| formula | space group | theory | result |
|---|---|---|---|
| MoWS$_{3}$Te | P3m1, trigonal | rev-vdW-DF2 | volume of the conventional unit cell 117.3 Å³; number of formula units Z 1 |
| rock-salt SnTe | Fm-3m | SevenNet-l3i5 (machine-learned potential) | volume of the conventional unit cell (8 atoms) 263.8 Å³; volume per atom 32.97 Å³ |
| MgIr2 | Fd-3m | DFT-PBEsol | volume of the conventional unit cell (24 atoms) 388.8 Å³; volume per atom 16.20 Å³ |
| thortveitite-type In$_{2}$Ge$_{2}$O$_{7}$ | C2/m, monoclinic | PET-OMat-S (machine-learned potential) | volume of the conventional unit cell 296.7 Å³; number of atoms in the cell 22 |
| InMgNiRh | Pmmm, orthorhombic | optB86b-vdW | volume of the conventional unit cell (Z = 1) 60.56 Å³ |
| NbZrSrLiO$_{6}$ | F$\bar{4}$3m, cubic | LAK | volume of the conventional unit cell (Z = 4) 540.1 Å³; volume per atom 13.50 Å³ |
| MgHfN2 | R-3m | DFT-r2SCAN | volume of the conventional unit cell (hexagonal axes, Z = 3) 134.5 Å³; volume per atom 11.21 Å³ |
| alpha-V2O5 | Pmmn | r2SCAN+D3(BJ)-ATM | volume of the conventional unit cell (14 atoms) 175.0 Å³; volume per atom 12.50 Å³ |
| AlCuW | Imma, orthorhombic | DFT-PBEsol | volume of the conventional unit cell 158.7 Å³; number of formula units Z 4; volume per atom 13.22 Å³ |
| WTeS$_{6}$ | P4/mmm, tetragonal | PET-MAD-S 1.6 (machine-learned potential) | volume of the conventional unit cell 233.5 Å³; number of atoms in the cell 8 |
| PdSi$_{2}$ | C2/m, monoclinic | OFR2 | volume of the conventional unit cell 185.6 Å³; number of atoms in the cell 12; volume per atom 15.47 Å³ |
| MnP-type NiGe | - | CHGNet 0.3.0 (machine-learned potential) | volume of the conventional unit cell (8 atoms) 109.4 Å³ |
| CsCl-type AuMg | - | DFT (LDA) | volume of the conventional unit cell (2 atoms) 33.28 Å³ |
| Pb$_{2}$SSe | P4/mmm, tetragonal | DFT-PBEsol | volume of the conventional unit cell 108.4 Å³; number of formula units Z 1; volume per atom 27.11 Å³ |
| Zr2AlSi2 | C2/c | DFT-r2SCAN | volume of the conventional unit cell 340.0 Å³; number of atoms in the cell 20; volume per atom 17.00 Å³ |
| Ga$_{2}$In$_{2}$AsP$_{2}$Sb | P2, monoclinic | optB88-vdW | volume of the conventional unit cell 215.3 Å³; number of atoms in the cell 8 |
| AlZn$_{2}$PdLa | Imm2, orthorhombic | r2SCAN+D3(BJ) | volume of the conventional unit cell 193.3 Å³; number of atoms in the cell 10 |
| CrCsP$_{2}$Se$_{7}$ | C2, monoclinic | MACE-MPA-0 (machine-learned potential) | volume of the conventional unit cell 688.4 Å³; number of atoms in the cell 22; volume per atom 31.29 Å³ |
| PtLaSi$_{2}$ | R$\bar{3}$m, rhombohedral | DFT-r2SCAN | volume of the conventional unit cell (hexagonal axes, Z = 3) 238.1 Å³ |
| WSO$_{2}$ | P4/mmm, tetragonal | DFT-PBEsol | volume of the conventional unit cell (Z = 1) 67.87 Å³ |
| AuGe$_{2}$ | Fm$\bar{3}$m, cubic | DFT (LDA) | volume of the conventional unit cell 237.0 Å³; number of formula units Z 4 |
| InBaN | P4/nmm, tetragonal | TM | volume of the conventional unit cell 140.1 Å³; number of atoms in the cell 6 |
| Fe$_{2}$LaSi | P6$_{3}$/mmc, hexagonal | optPBE-vdW | volume of the conventional unit cell 149.2 Å³; number of atoms in the cell 8 |
| AlB2-type ScB$_{2}$ | P6/mmm, hexagonal | DFT-PBEsol | volume of the conventional unit cell 29.57 Å³; number of atoms in the cell 3; volume per atom 9.857 Å³ |